[PET-OMAD-S (machine-learned potential)] NaBe2Ge2 [P4/nmm]: volume of the conventional unit cell = 152.0 Å³, number of formula units Z = 2, volume per atom = 15.20 Å³
[SevenNet-l3i5 (machine-learned potential)] In4P2AsBi [R3m]: volume of the conventional unit cell (hexagonal axes) = 730.7 Å³, number of atoms in the cell = 24, volume per atom = 30.45 Å³
[rigid-ion Morse (force field)] SrCaTiSnO6 [I-4]: volume of the conventional unit cell = 246.2 Å³, number of atoms in the cell = 20, volume per atom = 12.31 Å³
[r²SCAN] PuCo2Si2 [I4/mmm]: volume of the conventional unit cell = 146.6 Å³, number of atoms in the cell = 10, volume per atom = 14.66 Å³
[r²SCAN] MoIr2Al [P4/mmm]: volume of the conventional unit cell (Z = 1) = 56.36 Å³, volume per atom = 14.09 Å³
[Stillinger-Weber (force field)] HgZn3Se2Te2 [Pm]: volume of the conventional unit cell (8 atoms) = 214.6 Å³, volume per atom = 26.83 Å³
[HSE] MgGa2SiAs4 [C2]: volume of the conventional unit cell = 370.0 Å³, number of formula units Z = 2, volume per atom = 23.13 Å³
[GGA-PBEsol] NbCu2 [P63/mmc]: volume of the conventional unit cell (Z = 4) = 159.6 Å³, volume per atom = 13.30 Å³
[r²SCAN] AgScS2 [I-42d]: volume of the conventional unit cell (16 atoms) = 387.1 Å³
[r2SCAN+rVV10] RhRu4Ni3 [P2/m]: volume of the conventional unit cell = 99.79 Å³, number of atoms in the cell = 8
[r²SCAN] AgCd2InSe4 [Cm]: volume of the conventional unit cell (Z = 2) = 455.8 Å³, volume per atom = 28.48 Å³
[r²SCAN] La2PtSi3 [C2221]: volume of the conventional unit cell = 523.4 Å³, number of formula units Z = 4
[GGA-PBEsol] Co2NiPt7Cu6 [P1]: volume of the conventional unit cell (16 atoms) = 206.4 Å³
[GGA-PBEsol] BC2P [Pmm2]: volume of the conventional unit cell = 32.89 Å³, number of formula units Z = 1
[DFT-LDA] BiAsS3 [Pnma]: volume of the conventional unit cell (20 atoms) = 437.9 Å³
[r²SCAN] Nb5In2 [I4/mmm]: volume of the conventional unit cell (Z = 2) = 266.7 Å³, volume per atom = 19.05 Å³
[r²SCAN] CdZnSeS [P2221]: volume of the conventional unit cell = 191.1 Å³, number of formula units Z = 2, volume per atom = 23.89 Å³
[PET-OMat-S+D3(BJ) (machine-learned potential)] AgCoCl3 [Cmc21] (remark: not the ground state): volume of the conventional unit cell (20 atoms) = 467.5 Å³
[revTPSS] KAlS2 [I-4m2]: volume of the conventional unit cell (Z = 2) = 182.3 Å³
[PET-OMat-S (machine-learned potential)] Co2Ni [I41/amd]: volume of the conventional unit cell = 259.5 Å³, number of atoms in the cell = 24
[BLYP] D022 NbAl3: volume of the conventional unit cell (Z = 2) = 132.2 Å³
[GGA-PBE] MgTe2 [R-3m]: volume of the conventional unit cell (hexagonal axes) = 302.5 Å³, number of formula units Z = 3
[r²SCAN] WNi3Cu2 [Cm]: volume of the conventional unit cell (Z = 22) = 1527 Å³, volume per atom = 11.57 Å³
[r²SCAN] Pd4AuZn5 [P4/mmm]: volume of the conventional unit cell (Z = 1) = 142.8 Å³
[GGA-PBE] Li2ZnGe3 [P63mc]: volume of the conventional unit cell (Z = 2) = 213.0 Å³
[HSE] PbZn3SSe3 [Cm]: volume of the conventional unit cell (Z = 2) = 401.6 Å³
[r²SCAN] Lu2CoCuO6 [R-3]: volume of the conventional unit cell (hexagonal axes) = 310.4 Å³, number of formula units Z = 3
[r2SCAN+U] KMnCl2 [P4/mmm]: volume of the conventional unit cell (Z = 2) = 215.1 Å³
[r²SCAN] W3B2 [Cmmm]: volume of the conventional unit cell (Z = 2) = 114.6 Å³
[GGA-PBE] Mg8LaPr3 [P-4m2]: volume of the conventional unit cell = 335.0 Å³, number of formula units Z = 1
[HSE] BaCu2Ga [R-3m]: volume of the conventional unit cell (hexagonal axes) = 278.6 Å³, number of formula units Z = 3, volume per atom = 23.22 Å³
[vdW-DF3-opt2] B2 RuAl [Pm-3m]: volume of the conventional unit cell (2 atoms) = 26.68 Å³